Computed values

Calculations on Ni2InF8 in C2/m with r²SCAN+rVV10 (remark: not the ground state) yield a magnetic moment per formula unit of 5.00 μB.

With r²SCAN, we obtain for cubic perovskite BaRuO$_{3}$ in Pm$\bar{3}$m (remark: doubtful) a magnetic moment per formula unit of 2.32 μB.

Calculations on trigonal RbW$_{2}$MoO$_{8}$ in P$\bar{3}$m1 with r²SCAN+U yield a magnetic moment per formula unit of 0.00 μB.

With r²SCAN+U, we obtain for MgMnCr4O8 in F-43m a magnetic moment per formula unit of 0.00 μB.

Calculations on tetragonal Cs$_{4}$CaCdSe$_{4}$ in I$\bar{4}$ with r²SCAN+rVV10 yield a magnetic moment per formula unit of 0.00 μB.

With rev-vdW-DF2, we obtain for D022 TaPd3 in I4/mmm a magnetic moment per formula unit of 0.00 μB.

Calculations on orthorhombic Sr$_{3}$LaRuZnO$_{8}$ in Amm2 with GGA-PBEsol (remark: other calculations of this phase find no net moment) yield a magnetic moment per formula unit of 3.00 μB.

With GGA-PBE, we obtain for hexagonal CoCu in P6$_{3}$/mmc (remark: another spin order may be lower) a magnetic moment per formula unit of 1.56 μB.